formula, case, theory, remark, result
ordered zincblende SiGe, "Sb interstitial migration, charge state +1", DFT-r2SCAN, "In r2SCAN a form with the displaced host atom further from the guest, or the host further rearranged, lies up to 0.2 eV below the lowest compact form; In r2SCAN the search met a form with two or more host atoms on other elements' sites, 1.3 eV under the path's top", E_mig for 3D diffusion 0.99 eV
rutile titanium dioxide, "Pd interstitial migration, charge state +2", DFT-r2SCAN, -, barrier to migration in the [0 0 1] direction 0.85 eV; upper bound to the energy barrier for migration in three dimensions 1.38 eV